KFeSe3 (R-3m) was studied in PBEsol, where its unit cell volume (hexagonal axes, Z = 6) equals 719.2 Å³.

Ba2VSi2O7Te (Pba2) was studied in r²SCAN+U, where its unit cell volume (26 atoms) equals 414.4 Å³.